{"compound": "monoclinic fergusonite lutetium orthoniobate", "system": "self-trapped hole", "method": "DFT-r2SCAN", "EST [eV]": 0.30, "energy level above the valence band maximum [eV]": 1.17, "lattice distortion energy [eV]": 0.87}
{"compound": "Nb2PS10", "space_group": "P2_12_12", "system": "self-trapped electron", "method": "r2SCAN+rVV10", "EST [eV]": 0.27, "level depth from the CBM (E_CBM − E) [eV]": 1.30, "lattice distortion energy [eV]": 1.03, "hopping barrier [eV]": 0.27}
{"compound": "Ta9VO25", "space_group": "I-4", "system": "self-trapped hole", "method": "DFT-r2SCAN", "EST [eV]": 0.59, "energy level above the valence band maximum [eV]": 1.80, "lattice distortion energy [eV]": 1.21}
{"compound": "scheelite-type ZnCaF4", "system": "self-trapped electron", "method": "DFT-r2SCAN", "EST [eV]": 0.63, "level depth from the CBM (E_CBM − E) [eV]": 3.13, "lattice distortion energy [eV]": 2.50}